We ran r²SCAN+D4 on Ge2SbAsTe5 [P3m1] and found that its mass per unit volume is 6.30 g cm⁻³.

When the hafnium iron ruthenium germanide HfFeRu4Ge2 [P4/mmm] is calculated with r²SCAN+rVV10, the mass per unit volume is 11.63 g cm⁻³, the formation energy with respect to competing phases is 8 meV atom⁻¹, the cohesive energy Ec is 6.28 eV/atom and the DOS at the Fermi level is 0.19 per eV per atom.

Experiment gives SbAsS3 (P21/c) a density of 3.92 g/cm³ (getchellite, measured specific gravity). When SbAsS3 [P21/c] is calculated with r²SCAN, the mass per unit volume is 3.59 g cm⁻³, the formation energy with respect to competing phases is 12 meV atom⁻¹ and the cohesive energy Ec is 3.08 eV/atom.

We ran r²SCAN on the hafnium vanadium nickel boride HfVNiB6 [Pmma] and found that its mass per unit volume is 7.75 g cm⁻³, its formation energy with respect to competing phases is 49 meV atom⁻¹, its cohesive energy Ec is 6.49 eV/atom and its DOS at the Fermi level is 0.34 per eV per atom.

We ran r²SCAN+rVV10 on BaSb2O4 [C2/c] and found that its mass per unit volume is 6.11 g cm⁻³, its formation energy with respect to competing phases is 34 meV atom⁻¹ and its cohesive energy Ec is 4.73 eV/atom.

We ran r²SCAN+U+rVV10 on the strontium lanthanum iron oxide SrLaFeO4 [I4mm] and found that its mass per unit volume is 6.10 g cm⁻³ and its formation energy with respect to competing phases is -10 meV atom⁻¹.

When the silver iron chloride AgFeCl6 [P21/m] is calculated with r²SCAN+U+rVV10, the mass per unit volume is 3.41 g cm⁻³ and the formation energy with respect to competing phases is 112 meV atom⁻¹.

We ran PBE on VIr3 intermetallic [I4/mmm] and found that its mass per unit volume is 18.45 g cm⁻³, its formation energy with respect to competing phases is 104 meV atom⁻¹, its cohesive energy Ec is 7.25 eV/atom and its DOS at the Fermi level is 0.74 per eV per atom.

We ran optB86b-vdW on PaSe2Cl [Cmcm] and found that its mass per unit volume is 6.93 g cm⁻³.

When Ni6CuAgAl8 intermetallic [Cmmm] is calculated with PBEsol, the mass per unit volume is 6.205 g cm⁻³, the average nearest-neighbor distance is 2.496 Å, the lattice parameter a is 5.893 Å, the cell length b is 11.60 Å, the c-axis lattice parameter is 5.790 Å and the mean separation ⟨d⟩ between silver and its 14 closest neighbors is 2.742 Å.

We ran PBE on TiFeB [P-62m] and found that its mass per unit volume is 6.20 g cm⁻³, its formation energy with respect to competing phases is -18 meV atom⁻¹, its cohesive energy Ec is 6.18 eV/atom and its DOS at the Fermi level is 0.36 per eV per atom.

We ran r²SCAN on NaSbO [P21/m] and found that its mass per unit volume is 4.76 g cm⁻³, its formation energy with respect to competing phases is 121 meV atom⁻¹, its cohesive energy Ec is 3.35 eV/atom and its DOS at the Fermi level is 0.02 per eV per atom.

Experiment gives K3As (P63/mmc) a density of 2.14 g/cm³. When the potassium arsenide K3As [P63/mmc] is calculated with r²SCAN, the mass per unit volume is 2.15 g cm⁻³ and the cohesive energy Ec is 1.82 eV/atom.

We ran r²SCAN+U on K2Mn2(SeO3)3 [R3m] and found that its mass per unit volume is 3.86 g cm⁻³ and its formation energy with respect to competing phases is -2 meV atom⁻¹.

When the silver copper bromide AgCuBr2 [P4/nmm] is calculated with r²SCAN+rVV10, the mass per unit volume is 5.82 g cm⁻³ and the cohesive energy Ec is 2.88 eV/atom.

We ran r²SCAN on the titanium tantalum phosphide TiTaP [P-62m] and found that its mass per unit volume is 9.68 g cm⁻³, its cohesive energy Ec is 6.25 eV/atom and its DOS at the Fermi level is 0.897 per eV per atom.

Experimentally, VF4 (P21/c) has a density of 3.15 g/cm³ (293 K, pyknometry). We ran r²SCAN+U on the vanadium fluoride VF4 [P21/c] and found that its mass per unit volume is 3.30 g cm⁻³ and its formation energy with respect to competing phases is -38 meV atom⁻¹.

When WO3 (P21/c) is measured, the density is 7.16 g/cm³ (specific gravity) and the cohesive energy is 6.3217 eV per atom (enthalpy of atomisation at 298.15 K). When alpha-WO3 [P4/nmm] (spin-unpolarized) is calculated with r²SCAN, the mass per unit volume is 6.90 g cm⁻³ and the cohesive energy Ec is 6.43 eV/atom.

We ran r²SCAN on the potassium tantalum vanadium oxide K3Ta3V2O14 [P31m] and found that its mass per unit volume is 5.36 g cm⁻³, its formation energy with respect to competing phases is 9 meV atom⁻¹ and its cohesive energy Ec is 6.25 eV/atom.

We ran r²SCAN+rVV10 on the potassium copper bromide KCuBr3 [P21/c] and found that its mass per unit volume is 4.17 g cm⁻³, its formation energy with respect to competing phases is -3 meV atom⁻¹ and its cohesive energy Ec is 2.94 eV/atom.

We ran r²SCAN on BaGeSi3O9 [Ama2] and found that its mass per unit volume is 4.09 g cm⁻³, its formation energy with respect to competing phases is 42 meV atom⁻¹ and its cohesive energy Ec is 6.08 eV/atom.

We ran r²SCAN on K3MnO3 [P-1] and found that its mass per unit volume is 2.91 g cm⁻³, its formation energy with respect to competing phases is -26 meV atom⁻¹ and its cohesive energy Ec is 3.76 eV/atom.

As measured, AlF3 (R-3c) has a cohesive energy of 510 kcal/mol (298 K). As measured, AlF3 (trigonal, R-3c) has a density of 3.1 g/cm³. We ran r²SCAN on the aluminum fluoride AlF3 [Imma] and found that its mass per unit volume is 2.92 g cm⁻³, its formation energy with respect to competing phases is 46 meV atom⁻¹ and its cohesive energy Ec is 5.38 eV/atom.

We ran r²SCAN+U on MgFeF6 [P-1] and found that its mass per unit volume is 3.36 g cm⁻³ and its formation energy with respect to competing phases is 23 meV atom⁻¹.